| Formula | Symmetry | Case | Functional | Result |
|---|---|---|---|---|
| Hf2Zr2Al3 | P6/mmm | (10-12) surface | the study of adsorption in HSE06+D4 (starting from r2SCAN's structures) | E_ads(H) from HSE06+D4 -1.38 eV |
| Pd8SbAs2 | C2/m | (51-1) surface | the study of adsorption in HSE06+D4 (starting from r2SCAN's structures) | E_ads(H) from HSE06+D4 -0.59 eV; E_ads(S) from HSE06+D4 -1.78 eV; HSE06+D4 adsorption energy difference (H minus S) 1.19 eV |
| Cd₂SiS₄ | I-4, No. 82 | (001) surface, slab: large | the study of adsorption in HSE06+D4 (starting from r2SCAN's structures) | E_ads(H) from HSE06+D4 0.43 eV |
| Al₂Zr₄S | C2/m, No. 12 | (31-1) surface | the study of adsorption in HSE06+D4 (starting from r2SCAN's structures) | E_ads(H) from HSE06+D4 -1.37 eV |